Calculations on ilmenite-type MnTiO3 with r2SCAN+U, with HSE06's ε∞ (remark: the highest polar mode's) yield an ω_TO(Γ) of 678 cm⁻¹.
With PET-MAD-S 1.6+D3(BJ) (machine-learned potential), we obtain for hcp Ar (pressurized to 4 GPa) an atomic volume of 26 Å3/atom.
With r2SCAN, we obtain for a neutral iron vacancy (V_Fe) in Fe3Co (P4/mmm) (Wyckoff position 1a at (0, 0, 0), Fe-rich limit) a formation energy before relaxation of 2.43 eV and a change in total magnetization of -1.5 Bohr magnetons.
Calculations on the (0 0 1) surface plane of chalcostibite CuSbS2 (Sb-terminated, with S beneath) with r2SCAN+rVV10 yield a γ_surf of 0.4 J/m^2.
Calculations on CaMn2Ge2 (I4/mmm) with r2SCAN yield a magnitude of the Mn quadrupole coupling constant of 6.87 MHz, a highest zero-field quadrupole resonance frequency of the Mn nuclei of 2.06 MHz, a germanium electric field gradient (V_zz) of 10.1 ×10²¹ V/m², a Ge quadrupolar asymmetry parameter η_Q of 0.00, a magnitude of the Ge quadrupole coupling constant of 47.9 MHz and a highest zero-field quadrupole resonance frequency of the Ge nuclei of 7.99 MHz.
Calculations on V2RuSi (Ama2) with r2SCAN yield an atomic volume of 13 Å3/atom.
With PET-OMAD-S (machine-learned potential), we obtain for Ta3W3Ti2 (Immm) an atomic volume of 16 Å3/atom.
With r2SCAN, we obtain for TlScS2 (P63/mmc) a closest Sc–S contact distance of 2.60 angstrom and a closest Tl–S contact distance of 3.19 angstrom.
Calculations on the (10-14) surface plane of SrAl2As2O7 (R-3) with r2SCAN yield a γ_surf of 1.0 J/m^2.
Calculations on SrCaZn (P4/nmm) with r2SCAN yield an atomic volume of 34 Å3/atom.
With r2SCAN, we obtain for IrPSe (Pca21) a ⟨q_Bader⟩(Ir) of 0.04 e, a ⟨q_Bader⟩(P) of 0.21 e and a ⟨q_Bader⟩(Se) of -0.25 e.
With r2SCAN, we obtain for LaYGaSn (Amm2) a gallium electric field gradient (V_zz) of -5.24 ×10²¹ V/m², a Ga quadrupolar asymmetry parameter η_Q of 0.55, a magnitude of the Ga quadrupole coupling constant of 21.7 MHz, a highest zero-field quadrupole resonance frequency of the Ga nuclei of 11.4 MHz, a tin electric field gradient (V_zz) of -8.25 ×10²¹ V/m² and a Sn quadrupolar asymmetry parameter η_Q of 0.97.